Calculations on La₀.₉Sr₀.₁O₁.₄₅ on Si with r²SCAN with hybrid band edges (remark: a learned potential made the glass; this method failed its lab check) yield a valence-band offset ΔE_v (barrier for holes) of 2.245 eV.
With r²SCAN with hybrid band edges, we obtain for Sm₀.₆Y₀.₄O₁.₅ on GaN (remark: a learned potential made the glass; 4f levels left out) a valence-band offset ΔE_v (barrier for holes) of 0.837 eV.
Calculations on amorphous Si1O1.22N0.52 on GaN with r²SCAN with hybrid band edges (remark: a learned potential made the glass) yield a valence-band offset ΔE_v (barrier for holes) of 0.194 eV.
Calculations on a film of HfV on HfO₂ with r²SCAN with HSE06 band edges (remark: a learned potential made the glass; doubtful) yield a p-type Schottky barrier height of 4.247 eV.
With r²SCAN with HSE06 band edges, we obtain for a film of ScSi on Al₂O₃ (remark: a learned potential made the glass; doubtful) a p-type Schottky barrier height of 4.84 eV.
With r²SCAN with HSE06 band edges, we obtain for a film of crystalline NiW on ZrO₂, with 7 O/nm² at the interface (remark: a learned potential made the glass; doubtful) a p-type Schottky barrier height of 3.313 eV.
Calculations on crystalline Hf3Ti on amorphous HfO2 with 7 O/nm² between them with r²SCAN with HSE06 band edges (remark: a learned potential made the glass; doubtful) yield a p-type Schottky barrier height of 4.344 eV.
With r²SCAN with HSE06 band edges, we obtain for crystalline Hf3ScN4 on amorphous Al2O3 with 4.5 O/nm² between them (remark: a learned potential made the glass; doubtful) a p-type Schottky barrier height of 4.009 eV.
Calculations on a film of crystalline Nb₃YC₄ on HfSiO₄ with r²SCAN with HSE06 band edges (remark: a learned potential made the glass; doubtful) yield a p-type Schottky barrier height of 4.464 eV.
Calculations on La₀.₆Zr₀.₄O₁.₇ on 4H-SiC with r²SCAN with hybrid band edges (remark: a learned potential made the glass) yield a valence-band offset ΔE_v (barrier for holes) of 2.08 eV.
Calculations on a film of Sr₃Ru on ZrO₂ with r²SCAN with HSE06 band edges (remark: a learned potential made the glass; doubtful) yield a p-type Schottky barrier height of 4.35 eV.
With r²SCAN+rVV10 with HSE06 band edges, we obtain for a Pd₂B(110) contact to Bi₂Se₃(0001) (remark: this method failed a lab check: a barrier's change between two metals on one substrate) a p-type Schottky barrier height of 1.14 eV.